## Ta3W2 (I4/mmm), (105) surface
r2SCAN+rVV10 results
work function Φ: 5.0 eV

## F2 La3 Nb1 O4 Se2 (Pnma)
DFT-r2SCAN results
Nb–O nearest-neighbor distance: 1.81 Å
La–F nearest-neighbor distance: 2.41 Å
La–O nearest-neighbor distance: 2.51 Å
Nb–Se nearest-neighbor distance: 2.98 Å
La–Se nearest-neighbor distance: 3.06 Å

## MgMn2P2O8F2 (P-1)
PBEsol+DMFT results
largest long-lived d-shell local moment in the paramagnetic state: 3.943 μ_B
maximum instantaneous local moment of a d shell: 4.010 μ_B

## C₁₆H₁₀I₂O₂ (C2/c)
r2SCAN+rVV10 results
C 2p orbital occupancy per atom: 2.7
centroid of the occupied C 2p PDOS (E_VBM = 0): -4.46 eV
H 1s orbital occupancy per atom: 0.7
centroid of the occupied H 1s PDOS (E_VBM = 0): -5.36 eV
O 2p orbital occupancy per atom: 4.5
centroid of the occupied O 2p PDOS (E_VBM = 0): -3.46 eV

## Na1 S2 Y1 (R3̄m)
DFT-HSE06 results
high-frequency relative permittivity: 4.59
optical refractive index: 2.14
birefringence: 0.230
optical reflectivity at photon energies below Eg: 0.132
electronic polarizability: 11.8 Å³ per formula unit

## Ag1 S1 Se3 Sn2 (R3̄m)
r2SCAN+rVV10 results
N(EF): 0.43 per eV per atom

## Ge3 La2 Pt1 Zn4 (P4̄m2)
DFT-r2SCAN results
N(EF): 0.35 per eV per atom

## SO2 (Aea2)
r2SCAN+rVV10 results
elastic stiffness C11: 21.7 GPa
elastic stiffness C12: 9.2 GPa
elastic stiffness C13: 6.9 GPa
elastic stiffness C22: 22.2 GPa
elastic stiffness C23: 6.2 GPa
elastic stiffness C33: 18.3 GPa

## Br1 Cu1 S2 (P2₁/c)
r2SCAN+SOC results
SOC-induced valence-band spin splitting: 0.00 meV
valence-band linear Rashba/Dresselhaus spin-splitting coefficient: 0.00 eV Å
conduction band spin-splitting energy: 0.00 meV
conduction-band spin-splitting coefficient α: 0.00 eV Å

## wolframite-type InVO4 (P2/c)
DFT-r2SCAN results
lowest zone-center optical phonon frequency (negative if imaginary): 92.91 1/cm
average ε∞: 6.138
n_avg (long-wavelength limit, mean over directions): 2.478

## As1 Mg2 N3 (Cmc2₁), substitutional vanadium on the Mg site
DFT-HSE06 results
ε(2+/+) − Ev: 0.95 eV
Ec − ε(2+/+): 3.15 eV
ε(+/0) − Ev: 3.02 eV
Ec − ε(+/0): 1.08 eV

## Fe3 S8 (R3̄)
DFT-r2SCAN results
Bader volume averaged over Fe sites: 9.2 Å³
Bader volume averaged over S sites: 17.2 Å³